crystal  space group  theory  result
Ga2Se3 (gallium sesquiselenide)  C2/m, no. 12  r2SCAN+rVV10 and r2SCAN  Fröhlich coupling constant α for holes 1.13; binding energy of the hole polaron 32 meV; polaron-renormalised hole mass 0.94 m_e; effective LO phonon energy ħω_LO 28 meV
KZnSb  P-6m2, no. 187  r2SCAN+rVV10 and r2SCAN  Fröhlich coupling constant α for holes 0.562; binding energy of the hole polaron 11 meV; effective LO phonon energy ħω_LO 19 meV
Ba2Sr3CaS6  C2/m  r2SCAN+rVV10 and r2SCAN  Fröhlich coupling constant α for holes 2.76; binding energy of the hole polaron 98 meV; polaron-renormalised hole mass 1.7 m_e; effective LO phonon energy ħω_LO 34 meV